Calculated properties

Task: estimate the HSE06 + SOC result for holes in CaGeN₂ in I4̄2d.
Answer: thermoelectric power at 600 K and a carrier density of 1e+18 cm⁻³ 596 μV/K, thermoelectric power at 600 K and a carrier density of 1e+19 cm⁻³ 398 μV/K, thermoelectric power at 600 K and a carrier density of 1e+20 cm⁻³ 212 μV/K and thermoelectric power at 600 K and a carrier density of 1e+21 cm⁻³ 97 μV/K

Task: estimate the r²SCAN result for the 119Sn Mössbauer spectrum of Ni4IrSn in C2/m.
Answer: Sn isomer shift relative to CaSnO₃ or SnO₂ 1.23 mm/s, Mössbauer quadrupole splitting of tin -0.41 mm/s, electric field gradient (EFG) Vzz at tin nuclei 4.94 ×10²¹ V/m² and ηQ(Sn) 0.04

Task: estimate the r²SCAN+rVV10 shifted to the HSE06 gap result for SrSnTe₂ in R3̄m.
Answer: n∞ 3.21, ε_inf 10.3, refractive index at 589 nm 4.12, birefringence in the long-wavelength limit 0.130, birefringence at 589 nm 0.522 and absorption threshold for vertical transitions at α = 1 μm⁻¹ 1.95 eV

Q: What does r²SCAN with HSE06 band edges give for F_{O} in CsCdP₃O₉ in Pnma (Wyck. 4c, x/a = 0.36, y/b = 0.25, z/c = 0.57)?
A: The (-1/+1) thermodynamic transition level above the valence band edge is 4.17 eV and the (-1/+1) thermodynamic transition level below the conduction band edge is 2.25 eV.

Task: estimate the r²SCAN, harmonic result for Co₄GaGe₃ in R3.
Answer: r²SCAN maximum phonon frequency ω_max 310 1/cm, minimum r2SCAN phonon frequency at cell-doubling zone-boundary points (negative if imaginary) 102 1/cm, band-edge frequency ratio f_upper/f_lower of the first phononic bandgap calculated with r2SCAN (1 if no gap exists) 1.04 and volumetric heat capacity at 298 K in the harmonic approximation (r2SCAN) 3.116 MJ/(m³·K)

Q: What does r²SCAN give for Ag₂CuGeSe₄ in I4̄?
A: The intensity reflection coefficient at 450 nm is 20 %, the intensity reflection coefficient at 550 nm is 23 %, the intensity reflection coefficient at 633 nm is 23 % and the intensity reflection coefficient at 650 nm is 24 %.

Q: What does r²SCAN give for Sr₂Pd₉Al₁₆ in Immm?
A: The DOS at EF is 0.30 per eV per atom.

Task: estimate the r²SCAN+rVV10 result for I4/mmm WSi2(101) on I-42d CuAlSe2(101).
Answer: shortest nearest-neighbour distance across the interface 2.27 Å and interfacial dipole 0.49 eV

Q: What does r²SCAN+rVV10 give for C9H9N3O2 in P-1?
A: The E_above_hull is 352 meV atom⁻¹, the cohesive energy Ec is 4.87 eV atom⁻¹ and the theoretical density is 1.56 g/cc.

Task: estimate the r²SCAN result for Ca₂Sc₂Si₂O in I4/mmm (600 K) (remark: metallic, and in good metals electrons carry most of the heat; the lattice part leaves out scattering by electrons, so may be too high).
Answer: a-axis lattice thermal conductivity 4.9 W/m-K, κ_lat (b axis) 4.9 W/m-K and κL,c 2.0 W/m-K

Task: estimate the r²SCAN result for ordered BaIn₀.₅Ga₁.₅ in Fmmm.
Answer: CIELAB lightness L* 63, CIELAB a* 1, CIE b* -16 and CIELAB chroma C* 16

Task: estimate the r²SCAN result for TaVP in Pnma.
Answer: unscreened Drude plasma energy 4.35 eV, lowest unscreened intraband plasma energy over electric-field directions 4.02 eV, lowest plasmon frequency 22.14 eV, negative of the ratio of the real to the imaginary part of the permittivity at 633 nm 0.01, fraction of incident sunlight absorbed by an opaque specimen 39 % and luminous transmittance T_lum for a 10 nm thin film 21 %

Q: What does r²SCAN give for Ba₈NiAgAu₂ in P2/m?
A: The elastic constant C44 is 8.5 GPa, the elastic constant C55 is 8.1 GPa, the elastic constant C66 is 7.2 GPa, the elastic constant C15 is 0.7 GPa, the elastic constant C25 is -0.2 GPa and the elastic constant C35 is 0.5 GPa.

Task: estimate the LDA result for ordered Mg₀.₇₅Hg₀.₂₅Te in P4̄3m (under uniaxial strain of -1.5% in the [001] direction).
Answer: calculated E_gap 1.00 eV

Q: What does HSE06 + SOC give for holes in LaYZn₂As₂O₂ in P4mm?
A: The peak τ-scaled power factor σS²/τ at room temperature under the constraint abs(S) ≥ 100 μV K⁻¹ is 14 ×10¹⁰ W/(m K² s).

Q: What does r²SCAN with HSE06's shift give for amorphous Ga22Te53S25 (remark: a learned potential made the glass)?
A: The refractive index at 1550 nm is 3.563.

Q: What does r²SCAN give for V₂RhPd₆ in C2/m?
A: The highest spin moment in any atom-centred sphere is 1.44 Bohr magnetons.

Task: estimate the r²SCAN result for Er2Ti2O7 in Fd-3m.
Answer: atomic volume 11.5 Å³/atom

Q: What does r²SCAN give for Hf₂NbMn in P4/mmm?
A: The PDOS(EF) of hafnium 5d orbitals per eV per atom of Hf is 0.98, the PDOS(EF) of niobium 4d orbitals per eV per atom of Nb is 1.20 and the PDOS(EF) of manganese 3d orbitals per eV per atom of Mn is 0.68.

Task: estimate the r²SCAN+SOC result for Ir substituting for Ta in theta-TaN in P-6m2 (1 in 18) (remark: doubtful: it includes the strain energy of another functional's geometry).
Answer: substitution energy E_sub 4.90 eV

Q: What does HSE06 + SOC give for electrons in Li3AuO3 in P42/mnm?
A: The thermoelectric power at 600 K and a carrier density of 1e+18 cm⁻³ is -726 μV/K, the thermoelectric power at 600 K and a carrier density of 1e+19 cm⁻³ is -528 μV/K, the thermoelectric power at 600 K and a carrier density of 1e+20 cm⁻³ is -332 μV/K and the thermoelectric power at 600 K and a carrier density of 1e+21 cm⁻³ is -150 μV/K.

Task: estimate the HSE06 + SOC result for holes in Sr₂SnTe₂S₂ in P2₁/m.
Answer: thermoelectric power at room temperature and a carrier density of 1e+18 cm⁻³ 400 μV/K, thermoelectric power at room temperature and a carrier density of 1e+19 cm⁻³ 212 μV/K, thermoelectric power at room temperature and a carrier density of 1e+20 cm⁻³ 75 μV/K and thermoelectric power at room temperature and a carrier density of 1e+21 cm⁻³ 14 μV/K

Task: estimate the SCAN+rVV10 result for CuFeBr₂I₂ in P1.
Answer: largest local spin magnetic moment μ_spin 3.707 Bohr magnetons

Q: What does r²SCAN+rVV10 give for Ba₂N in P3̄m1?
A: The number of electrons outside the atoms per formula unit is 0.09.